monoclinic NaGaCr2O8 [C2/m], electrons as charge carriers; HSE06 + spin-orbit coupling; maximum power factor per unit relaxation time (PF/τ) at 300 K: 13 ×10¹⁰ W/(m K² s); maximum power factor per unit relaxation time (PF/τ) at 600 K: 24 ×10¹⁰ W/(m K² s); maximum power factor per unit relaxation time (PF/τ) at 900 K: 29 ×10¹⁰ W/(m K² s)
ilmenite-type zinc metatitanate [R-3], holes; HSE06 + spin-orbit coupling; maximum power factor per unit relaxation time (PF/τ) at 300 K: 44 ×10¹⁰ W/(m K² s); maximum power factor per unit relaxation time (PF/τ) at 600 K: 69 ×10¹⁰ W/(m K² s); maximum power factor per unit relaxation time (PF/τ) at 900 K: 75 ×10¹⁰ W/(m K² s)
CdZn3Te4 [P-43m], holes; r2SCAN + spin-orbit coupling; maximum power factor per unit relaxation time (PF/τ) at 300 K: 5.8 ×10¹⁰ W/(m K² s); maximum power factor per unit relaxation time (PF/τ) at 600 K: 17 ×10¹⁰ W/(m K² s); maximum power factor per unit relaxation time (PF/τ) at 900 K: 33 ×10¹⁰ W/(m K² s)
Sr3Al3TaSi2O14 [P321], holes; r2SCAN + spin-orbit coupling; maximum power factor per unit relaxation time (PF/τ) at 300 K: 14 ×10¹⁰ W/(m K² s); maximum power factor per unit relaxation time (PF/τ) at 600 K: 13 ×10¹⁰ W/(m K² s); maximum power factor per unit relaxation time (PF/τ) at 900 K: 13 ×10¹⁰ W/(m K² s)
orthorhombic strontium metavanadate [C222], electrons as charge carriers; r2SCAN + spin-orbit coupling; maximum power factor per unit relaxation time (PF/τ) at 300 K: 9.9 ×10¹⁰ W/(m K² s); maximum power factor per unit relaxation time (PF/τ) at 600 K: 16 ×10¹⁰ W/(m K² s); maximum power factor per unit relaxation time (PF/τ) at 900 K: 17 ×10¹⁰ W/(m K² s)
tetragonal TlCl2 [I4_1/a], electrons as charge carriers; HSE06 + spin-orbit coupling; maximum power factor per unit relaxation time (PF/τ) at 300 K: 16 ×10¹⁰ W/(m K² s); maximum power factor per unit relaxation time (PF/τ) at 600 K: 27 ×10¹⁰ W/(m K² s); maximum power factor per unit relaxation time (PF/τ) at 900 K: 29 ×10¹⁰ W/(m K² s)
Ag2InGaO4 [P-3m1], holes; HSE06 + spin-orbit coupling; maximum power factor per unit relaxation time (PF/τ) at 300 K: 48 ×10¹⁰ W/(m K² s); maximum power factor per unit relaxation time (PF/τ) at 600 K: 80 ×10¹⁰ W/(m K² s); maximum power factor per unit relaxation time (PF/τ) at 900 K: 100 ×10¹⁰ W/(m K² s)
monoclinic ZnH2Se2O8 [P2_1/c], holes; r2SCAN + spin-orbit coupling (remark: The holes are so heavy that they may hop rather than move in bands, which the calculation assumes); maximum power factor per unit relaxation time (PF/τ) at 300 K: 13 ×10¹⁰ W/(m K² s); maximum power factor per unit relaxation time (PF/τ) at 600 K: 15 ×10¹⁰ W/(m K² s)